Computed values

Calculations on CFe2Nd2Si2 [C2/m, no. 12] with r2SCAN yield an energy above the convex hull of 0.0 meV per atom, a density of states at the Fermi level of 0.29 per eV per atom, a bare Sommerfeld coefficient of 4.83 mJ/(mol K²), a D_calc of 6.47 g/cm3 and a total magnetic moment μ_tot excluding 4f electrons of 0.00 μB per formula unit.

With r2SCAN, we obtain for SrZn2InAl [I4mm] an energy above the convex hull of 78 meV per atom, a cohesive energy of the solid of 2.45 eV atom⁻¹, a density of states at the Fermi level of 0.35 per eV per atom, a bare Sommerfeld coefficient of 4.10 mJ/(mol K²) and a D_calc of 5.31 g/cm3.

With r2SCAN, we obtain for AgAl3 [P-1] an energy above the convex hull of 51 meV per atom, a cohesive energy of the solid of 3.38 eV atom⁻¹, a density of states at the Fermi level of 0.32 per eV per atom, a bare Sommerfeld coefficient of 3.04 mJ/(mol K²) and a D_calc of 4.79 g/cm3.

With r2SCAN, we obtain for ordered Mg0.75Zn0.25Ag3 [P4/mmm, no. 123] an energy above the convex hull of 8 meV per atom, a cohesive energy of the solid of 2.66 eV atom⁻¹, a density of states at the Fermi level of 0.25 per eV per atom, a bare Sommerfeld coefficient of 2.40 mJ/(mol K²) and a D_calc of 8.63 g/cm3.

With r2SCAN+rVV10, we obtain for Co2PdTe3 [P21/m] an energy above the convex hull of 133 meV per atom, a cohesive energy of the solid of 3.75 eV atom⁻¹, a density of states at the Fermi level of 0.52 per eV per atom, a bare Sommerfeld coefficient of 7.32 mJ/(mol K²), a D_calc of 7.48 g/cm3 and an E_form (SOC) of -0.086 eV atom⁻¹.

Calculations on Al3Ga2La3 [Cmcm, no. 63] with r2SCAN yield an energy above the convex hull of 41 meV per atom, a cohesive energy of the solid of 4.13 eV atom⁻¹, a density of states at the Fermi level of 0.60 per eV per atom, a bare Sommerfeld coefficient of 11.28 mJ/(mol K²) and a D_calc of 5.08 g/cm3.

With r2SCAN, we obtain for La4Mg5Sn6 [Cmc2_1, no. 36] an energy above the convex hull of 0.0 meV per atom, a cohesive energy of the solid of 3.61 eV atom⁻¹, a density of states at the Fermi level of 0.10 per eV per atom, a bare Sommerfeld coefficient of 3.6 mJ/(mol K²), a D_calc of 5.33 g/cm3 and an E_form (SOC) of -0.693 eV atom⁻¹.

With r2SCAN, we obtain for Fe2RhZr8 [C2/m, no. 12] an energy above the convex hull of 113 meV per atom, a cohesive energy of the solid of 5.58 eV atom⁻¹, a density of states at the Fermi level of 0.69 per eV per atom, a bare Sommerfeld coefficient of 17.9 mJ/(mol K²) and a D_calc of 7.19 g/cm3.

Calculations on SSn2Ti6 [P-62m, no. 189] with r2SCAN yield an energy above the convex hull of 3 meV per atom, a cohesive energy of the solid of 4.83 eV atom⁻¹, a density of states at the Fermi level of 0.76 per eV per atom, a bare Sommerfeld coefficient of 16.02 mJ/(mol K²), a D_calc of 5.98 g/cm3 and an E_form (SOC) of -0.656 eV atom⁻¹.

With r2SCAN, we obtain for As2MnNi [Pmn2_1, no. 31] an energy above the convex hull of 57 meV per atom, a cohesive energy of the solid of 3.73 eV atom⁻¹, a density of states at the Fermi level of 0.44 per eV per atom, a bare Sommerfeld coefficient of 4.12 mJ/(mol K²) and a D_calc of 7.07 g/cm3.

Calculations on YPtAu2 [I4/mmm] with r2SCAN yield an energy above the convex hull of 48 meV per atom, a cohesive energy of the solid of 4.98 eV atom⁻¹, a density of states at the Fermi level of 0.35 per eV per atom, a bare Sommerfeld coefficient of 3.28 mJ/(mol K²), a D_calc of 15 g/cm3 and an E_form (SOC) of -0.805 eV atom⁻¹.

With r2SCAN, we obtain for HfPd6Y [P4/mmm, no. 123] an energy above the convex hull of 0.0 meV per atom, a cohesive energy of the solid of 5.28 eV atom⁻¹, a density of states at the Fermi level of 0.20 per eV per atom, a bare Sommerfeld coefficient of 3.76 mJ/(mol K²), a D_calc of 11.44 g/cm3 and an E_form (SOC) of -0.896 eV atom⁻¹.

With r2SCAN, we obtain for YMgIr2Ga2 [P-3m1] an energy above the convex hull of 18 meV per atom, a cohesive energy of the solid of 5.02 eV atom⁻¹, a density of states at the Fermi level of 0.21 per eV per atom, a bare Sommerfeld coefficient of 3.00 mJ/(mol K²), a D_calc of 10.02 g/cm3 and an E_form (SOC) of -0.713 eV atom⁻¹.

Calculations on Al2Au8Bi [C2/m, no. 12] with r2SCAN yield an energy above the convex hull of 52 meV per atom, a cohesive energy of the solid of 3.49 eV atom⁻¹, a density of states at the Fermi level of 0.27 per eV per atom, a bare Sommerfeld coefficient of 6.9 mJ/(mol K²), a D_calc of 15.02 g/cm3 and an E_form (SOC) of -0.133 eV atom⁻¹.

With r2SCAN, we obtain for In9Pd4Tb11 [Cmmm, no. 65] an energy above the convex hull of 0.0 meV per atom, a density of states at the Fermi level of 0.50 per eV per atom, a bare Sommerfeld coefficient of 28.3 mJ/(mol K²), a D_calc of 9.03 g/cm3 and a total magnetic moment μ_tot excluding 4f electrons of 0.35 μB per formula unit.

With r2SCAN, we obtain for Ba7Al(BO3)6 [R-3] an energy above the convex hull of 11 meV per atom, a cohesive energy of the solid of 6.28 eV atom⁻¹, a density of states at the Fermi level of 0.37 per eV per atom, a bare Sommerfeld coefficient of 28.2 mJ/(mol K²) and a D_calc of 4.77 g/cm3.